sperrylite (platinum diarsenide), oxygen incorporated on the arsenic sublattice (O_As) by r2SCAN with HSE06 band edges (remark: further charges may be stable) => (0/+1) CTL above the VBM 0.61 eV, (0/+1) CTL below the CBM 0.00 eV
ZnInGaO4 [Cmcm], Si on Ga's site by DFT-HSE06 => (0/+1) CTL above the VBM 2.72 eV, (0/+1) CTL below the CBM 0.02 eV
AlInTe3 [Cc], aluminum vacancy (V_Al) by DFT-HSE06 => (0/+1) CTL above the VBM 0.26 eV, (0/+1) CTL below the CBM 1.34 eV, (-1/0) CTL above the VBM 0.42 eV, (-1/0) CTL below the CBM 1.19 eV, (-2/-1) CTL above the VBM 1.21 eV, (-2/-1) CTL below the CBM 0.39 eV
Ca3SrO4 [Pm-3m], lithium incorporated on the strontium sublattice (Li_Sr) by DD-RSH-CAM (remark: further charges may be stable) => (-1/0) CTL above the VBM 1.87 eV, (-1/0) CTL below the CBM 4.90 eV
huntite-type holmium aluminium borate, magnesium incorporated on the aluminum sublattice (Mg_Al) by r2SCAN with HSE06 band edges (remark: further charges may be stable; 4f levels left out) => (-1/0) CTL above the VBM 1.75 eV, (-1/0) CTL below the CBM 5.78 eV
Cu6NbVTe8 [P-42m], Mg on Cu's site, site 2f at 0.5 0 0.5 by r2SCAN+rVV10 with HSE06 band edges => (0/+1) CTL above the VBM 0.50 eV, (0/+1) CTL below the CBM 0.85 eV, (-1/0) CTL above the VBM 0.85 eV, (-1/0) CTL below the CBM 0.50 eV
MgSiAsP [Cc], Nb on Si's site by r2SCAN with HSE06 band edges => (0/+1) CTL above the VBM 0.86 eV, (0/+1) CTL below the CBM 1.00 eV, (-1/0) CTL above the VBM 1.76 eV, (-1/0) CTL below the CBM 0.11 eV
InBi2AgS5 [Cmc2_1], sulfur vacancy (V_S), crystallographic site 4a located at 0, 0.43, 0.93 by DD-RSH-CAM => (0/+2) CTL above the VBM 0.96 eV, (0/+2) CTL below the CBM 1.08 eV, (-2/0) CTL above the VBM 1.60 eV, (-2/0) CTL below the CBM 0.44 eV